Computed values

Formula  Space group  System  Theory  Remark  Magnetization M [Bohr magnetons per atom]
rhombohedral Ba2SrMn2O8  R-3m, No. 166  under biaxial strain of +1.5% in the (0001) plane  HSE12  -  0.3
triclinic Gd3CuO6  P-1, No. 2  -  M06-2X  -  2.1
BiVO4  I41/acd  -  GGA-PBEsol  -  0.0
tetragonal ReAg8  I4/mmm, No. 139  in the RePt8 lattice  DFT-LDA  -  0.0
tetragonal Fe5Ir  P4/mmm, No. 123  -  r2SCAN meta-GGA  -  2.5
tetragonal WCo2Pt  I-4m2, No. 119  -  r2SCAN meta-GGA  -  0.6
YS  -  (001)-cut slab, approx. thickness 11 Å, Mn instead of the outermost Y  HSE06 hybrid DFT  -  1.1
V2MoO5  P2/c  -  r2SCAN+U  the magnetic order is undecided  0.0
orthorhombic Ni4In  Imma, No. 74  -  GGA-PBEsol  -  0.2
Cu6InGe  Pmm2  -  r2SCAN meta-GGA  -  0.0
hexagonal LuNi2Al3  P6/mmm, No. 191  -  r2SCAN meta-GGA  -  0.0
monoclinic CuGaF6  C2/m, No. 12  -  r2SCAN+rVV10  -  0.0
rhombohedral Fr2RbV3F12  R-3, No. 148  -  r2SCAN+U  -  0.3
VTe2  P-3m1  -  HSE12  -  0.5
triclinic C24H30Co2N4O16  P-1, No. 2  -  r2SCAN+rVV10  -  0.0
monoclinic NiPd2Au2  C2/m, No. 12  -  r2SCAN meta-GGA  -  0.2